Simulation summary

Formula & Space group & experiment & Functional & Calculated least direct gap [eV] & Density [g/cm³] & Energy above competing phases [meV/atom] \\
\hline
Th2N2S & P-3m1 & density 9.04 g/cm³ (Ce2O2S type, X-ray density, X-ray diffraction) & hybrid DFT (HSE06) & 2.59 & 9.07 & -295 \\